[PET-MAD-S 1.6 (machine-learned potential)] InGaS2 [I222]: cell volume V = 374.0 Å³, number of formula units Z = 4
[r2SCAN] Ti3Ni4Al2 [I4/mmm]: cell volume = 235.1 Å³, number of formula units Z = 2
[MS2] B1 potassium fluoride: conventional cell volume = 152.6 Å³, number of formula units Z = 4
[r2SCAN] NaBiSe2 [R-3m]: cell volume (hexagonal axes, Z = 3) = 322.0 Å³
[SevenNet-0 (machine-learned potential)] Sc3NbN4 [Cmmm]: conventional cell volume (Z = 2) = 178.7 Å³, volume per atom = 11.17 Å³
[PBE] RuRh [Pm-3m]: unit cell volume (2 atoms) = 28.85 Å³
[r2SCAN] Zr3ScAg4Ga4 [C2/m]: unit cell volume (Z = 2) = 440.0 Å³, volume per atom = 18.33 Å³
[PBEsol] BeAg2SnS4 [I-42m]: unit cell volume (16 atoms) = 327.9 Å³
[r2SCAN] CuAl7Ta16O48 [Cmmm]: cell volume V (Z = 2) = 1558 Å³
[PBEsol] InAlS3 [R3c]: volume of the conventional unit cell (hexagonal axes) = 577.4 Å³, number of atoms in the cell = 30
[r2SCAN] EuHfN2 [R-3m]: unit cell volume (hexagonal axes, 12 atoms) = 163.7 Å³
[vdW-DF] RbKGeF6 [P3m1]: unit cell volume = 146.7 Å³, number of atoms in the cell = 9
[PET-MAD-S 1.6 (machine-learned potential)] ordered Cs0.25Rb0.5K0.25F [Imm2]: unit-cell volume = 375.5 Å³, number of atoms in the cell = 16
[r2SCAN] In7GaN5As3 [P3m1]: cell volume V (Z = 1) = 307.6 Å³
[r2SCAN] CSi3 [P-4m2]: unit cell volume = 58.81 Å³, number of formula units Z = 1
[r2SCAN+rVV10] Cs2NdInCl6 [P21/c]: conventional cell volume = 709.2 Å³, number of formula units Z = 2